Computed values

Crystal, Symmetry, Theory, States at Fermi level with spin-orbit coupling [per eV per atom]
CrSnSe4, #12, r²SCAN+rVV10, 0.49